1. InGaP2(100) [zincblende (110)] with a TaP(001) overlayer: r2SCAN+rVV10 shortest distance across 2.50 Å
2. C15H9BF2O3 (space group No. 2): r2SCAN+rVV10 elastic constant (C45) 2.1 GPa, elastic constant (C46) -4.1 GPa, elastic constant (C56) -1.6 GPa
3. Re(0001)–Nb2C(0001) (anti-CdI2 type) interface: r2SCAN+rVV10 work of separation 5.50 J/m², work of adhesion (at most twice the metal's surface energy) 5.50 J/m², contact angle 44.5 degrees, spacing 2.37 Å
4. V8CrMo (space group C2/m): MACE-MPA-0 (machine-learned potential) shear modulus (Hill average) 46.90 GPa, Young's modulus (Hill average) 130.9 GPa, Poisson's ratio (Hill average) 0.396, longitudinal speed of sound in a polycrystal 6.281 km/s, transverse speed of sound in a polycrystal 2.607 km/s, elastic Debye temperature 370.0 K
5. titanium molybdenum silicide (Ti2Mo3Si3) (space group No. 72): DFT-r2SCAN states at the Fermi level per eV per atom of its element (Ti 3d) 0.79, states at the Fermi level per eV per atom of its element (Mo 4d) 0.70, states at the Fermi level per eV per atom of its element (Si 3p) 0.12
6. Gd6MoO12 (space group R-3), (0001) surface, ending in 3 O over 3 O and 3 Gd: DFT-r2SCAN theoretical gap at face 2.21 eV
7. ordered AgGaTe1.5S0.5(101) (space group No. 5): r2SCAN+rVV10 surface energy 0.43 J/m2
8. amorphous B45N45C10 at 1.925 g/cm³: r2SCAN+rVV10 (remark: a learned potential made the glass) mean Born charge (B) 2.02 e, mean Born charge (C) 0.02 e, mean Born charge (N) -2.02 e